Calculated properties

r2SCAN+rVV10 predicts that AgIr$_{4}$Te$_{8}$ [No. 216] has a bulk modulus of 59 GPa.